Simulation summary

With r²SCAN+rVV10, we obtain for AsCrPd in Pnma, No. 62 a unit cell volume of 183.9 Å³ and a number of formula units Z of 4. With r²SCAN+U, we obtain for K3O8V3 in P-3m1, No. 164 a unit-cell volume (Z = 1) of 203.3 Å³. Calculations on CoH3Sb in Cmcm, No. 63 with DFT (LDA) yield a volume of the unit cell (Z = 4) of 202.4 Å³. With DFT-HSE06, we obtain for AlAsCa2Si in P63/mmc, No. 194 a unit cell volume (10 atoms) of 247.1 Å³. Calculations on O4SiSr2 in C2/m, No. 12 with DFT-PBE yield a cell volume of 405.2 Å³, a number of atoms in the cell of 28 and a volume per atom of 14.47 Å³. With DFT (LDA), we obtain for Pb4Se4SnTe in R3m, No. 160 a cell volume (hexagonal axes) of 831.4 Å³ and a number of formula units Z of 3. With r²SCAN+rVV10, we obtain for wolframite-type MgO4W a conventional cell volume (Z = 2) of 129.6 Å³ and a volume per atom of 10.80 Å³. With MACE-MPA-0 (machine-learned potential), we obtain for HfZrSn2S8 in C2/m a unit cell volume of 578.5 Å³ and a number of atoms in the cell of 24. With DFT-PBE, we obtain for In3BN4 in Pm a unit cell volume of 106.4 Å³ and a number of formula units Z of 1. With r²SCAN+U, we obtain for Ag2MnO6P in C2/m, No. 12 a unit cell volume of 479.2 Å³ and a number of formula units Z of 4. Calculations on As6GaIn6P in R3m, No. 160 with DFT-PBEsol yield a cell volume V (hexagonal axes, 42 atoms) of 1135 Å³. Calculations on SrCm2F8 in C2/m, No. 12 with DFT-r2SCAN yield a unit cell volume of 315.9 Å³ and a number of atoms in the cell of 22.